Calculated properties

At the r²SCAN+U level, MgNO₆P₂V [C2, no. 5] shows a volume of the unit cell of 230.6 Å³ and a number of formula units Z of 2.
At the r²SCAN+rVV10 level, yttrium oxycyanamide [P3̄m1, no. 164] shows a volume of the unit cell (7 atoms) of 96.60 Å³.
At the PBE+U level, F₇Li₂VZn [Imma, no. 74] shows a volume of the unit cell (44 atoms) of 548.7 Å³.
According to r²SCAN+U, barium nickel fluoride [C2/c, no. 15] has a volume of the unit cell (Z = 4) of 345.8 Å³.
According to r²SCAN+rVV10, Cs2CaScBr6 [R3m] has a volume of the unit cell (hexagonal axes) of 2051 Å³, a number of atoms in the cell of 60 and a volume per atom of 34.18 Å³.
At the DFT (PBE) level, ordered W₀.₅Mo₀.₅N [P6̄m2, no. 187] shows a volume of the unit cell of 41.25 Å³, a number of atoms in the cell of 4 and a volume per atom of 10.31 Å³.
At the r2SCAN meta-GGA level, AlLa₃O [Pm3̄m, no. 221] shows a volume of the unit cell (5 atoms) of 127.9 Å³.
According to r²SCAN+U+rVV10, BiCoO₆Y [P1̄, no. 2] has a volume of the unit cell (Z = 8) of 896.4 Å³.
According to r²SCAN-L, In₂Pd [P4/mmm, no. 123] has a volume of the unit cell of 65.32 Å³, a number of atoms in the cell of 3 and a volume per atom of 21.77 Å³.
According to r2SCAN meta-GGA, Ru2CrSb [Fm-3m] has a volume of the unit cell (Z = 4) of 239.2 Å³.
According to HSE06 hybrid DFT, NaCl-type lanthanum antimonide has a volume of the unit cell (8 atoms) of 278.8 Å³.
According to r2SCAN meta-GGA, C₄NbTi₂W [I4̄m2, no. 119] has a volume of the unit cell of 166.6 Å³, a number of atoms in the cell of 16 and a volume per atom of 10.41 Å³.
At the Tersoff (force field) level, 4H-silicon carbide shows a volume of the unit cell of 82.84 Å³ and a number of formula units Z of 4.
At the r²SCAN+rVV10 level, Ni3Cu2Al [P-3m1] shows a volume of the unit cell of 132.2 Å³ and a number of formula units Z of 2.
According to DFT (PBEsol), CaCoCl5 [C2/c] has a volume of the unit cell of 617.4 Å³ and a number of formula units Z of 4.
At the r²SCAN+U level, O₂PdTi [P3̄m1, no. 164] shows a volume of the unit cell of 106.2 Å³ and a number of formula units Z of 2.